{"compound": "orthorhombic Ca₂BN₂Cl", "space_group": "Pnma, orthorhombic", "method": "r2SCAN", "quadrupole coupling size (Cl) [MHz]": 3.41, "highest NQR line (Cl) [MHz]": 1.78}